Compound & Symmetry & System & Theory & Remark & Result \\
\hline
Pnma GeSe(001) on Pnma YScO3(100) & - & - & r2SCAN+rVV10 & - & ideal work of separation 0.54 J/m²; minimum interfacial distance 1.93 angstrom; interface dipole Δ 0.89 eV \\
C12H16B2CaO6 & P-1 & - & r2SCAN+rVV10 & - & energy above the convex hull 151 meV atom⁻¹; cohesive energy per atom 5.07 eV/atom; density ρ 1.58 g cm⁻³ \\
Ag2In2GeO6 & C2/m & - & HSE06 & - & ΔE_f -1.19 eV/atom \\
K3Ho3PaS8 & R-3m & - & HSE06 & 4f levels left out & computed band gap 1.85 eV \\
crystalline Nb3Ru on amorphous HfO2 with 4.5 O/nm² between them & - & - & r²SCAN & a learned potential made the glass; this method failed its lab check & EWF 4.089 eV \\
K2LaRuO6 & Fm-3m & - & GGA-PBEsol & - & mean atomic volume 15.1 Å^3/atom \\
Li6NBr3 & Ibca & self-trapped hole & r²SCAN & - & E_ST 0.74 eV; E_t − E_v 1.56 eV; lattice distortion energy 0.82 eV; hopping barrier 0.24 eV \\
BaZr(AsO4)2 & C2/m & - & r²SCAN & - & electron density-of-states effective mass 2.5 mₑ; effective DOS N_c (T = 300 K) 1e+20 cm⁻³; energy offset of the second conduction band from the first 0.77 eV; effective hole mass 4.0 mₑ; m_h* (DOS) 6.5 mₑ; valence band effective density of states N_v at 300 K 4.1e+20 cm⁻³ \\
Ti2VAu & P42/mmc & - & r²SCAN & - & frequency of the lowest Γ-point optical mode (negative values denote imaginary frequencies) 98.05 1/cm \\
Bi2FeGaO6 & P1 & - & r2SCAN+U & - & CBM effective mass 0.53 mₑ \\
CuPd(110)/Ga2O3(100) (β-gallia structure) stack & - & - & r2SCAN+rVV10 & this method failed a lab check: a work of adhesion's change between two substrates & ideal work of separation 0.96 J/m²; work of adhesion W_ad (at most 2γ_metal) 0.96 J/m²; contact angle 121 ° \\
W2RuB2 & P4/mnc & - & r²SCAN & - & L* value 83; color coordinate a* 1; CIELAB b* 6; C* (CIELAB color) 6 \\